Computed values

crystal & symmetry & theory & result \\
\hline
La3S4 & R-3m & optPBE-vdW & volume of the conventional unit cell (hexagonal axes) 608.1 Å³; number of atoms in the cell 21 \\
YZrTe$_3$ & P2$_1$/m & r²SCAN+rVV10 & volume of the conventional unit cell 296.3 Å³; number of formula units Z 2; volume per atom 29.63 Å³ \\
AuBiSe$_2$ & P3m1 & DFT-PBE & volume of the conventional unit cell 126.9 Å³; number of formula units Z 1 \\
NbW4 & Fmmm & PET-OMat-S (machine-learned potential) & volume of the conventional unit cell (Z = 4) 330.6 Å³ \\
rock-salt NaCl & Fm-3m & DFT-PBE & volume of the conventional unit cell 183.7 Å³; number of formula units Z 4 \\
Ti4N & Pm-3m & MS-PBEl & volume of the conventional unit cell 72.67 Å³; number of atoms in the cell 5; volume per atom 14.53 Å³ \\
Lu$_3$Ir$_3$Ga$_8$ & Immm & DFT (r2SCAN) & volume of the conventional unit cell 487.8 Å³; number of atoms in the cell 28; volume per atom 17.42 Å³ \\
MoO$_2$Br$_2$ & Cc & r²SCAN+rVV10 & volume of the conventional unit cell (20 atoms) 447.4 Å³ \\
Pd3Ga2 & I4/mmm & DFT-PBEsol & volume of the conventional unit cell (Z = 2) 143.3 Å³ \\
TaNb$_5$Sb$_6$ & Cm & DFT (LDA) & volume of the conventional unit cell (24 atoms) 489.7 Å³ \\
ZnO$_2$ & Fm$\bar{3}$m & DFT-PBEsol & volume of the conventional unit cell (Z = 4) 115.8 Å³; volume per atom 9.650 Å³ \\
HfNb2TiSi8 & Cm & SevenNet-0 (machine-learned potential) & volume of the conventional unit cell 367.9 Å³; number of formula units Z 2 \\
Cs$_4$FeN$_2$I$_2$ & Immm & r²SCAN+rVV10 & volume of the conventional unit cell (Z = 4) 1452 Å³ \\
AgNiAuF$_6$ & P$\bar{3}$1c & r²SCAN+U & volume of the conventional unit cell 256.1 Å³; number of atoms in the cell 18 \\
Ca$_3$GeN$_3$ & R$\bar{3}$ & DFT (r2SCAN) & volume of the conventional unit cell (hexagonal axes) 677.5 Å³; number of formula units Z 6; volume per atom 16.13 Å³ \\
Cu3Zr5Te12 & P-3m1 & DFT-PBEsol & volume of the conventional unit cell (20 atoms) 536.6 Å³; volume per atom 26.83 Å³ \\